Computed values

In the lab, PuF4 (monoclinic, C2/c) shows a density of 7 g/cm³ (293 K). r2SCAN predicts that PuF4 (space group I41/amd) has a ρ of 6.89 g/cm³ and an atomisation energy per atom of 5.15 eV atom⁻¹. r2SCAN+U predicts that Cu2CeRbF8 (space group I422) has a ρ of 4.58 g/cm³ and an energy relative to competing phases of 37 meV atom⁻¹.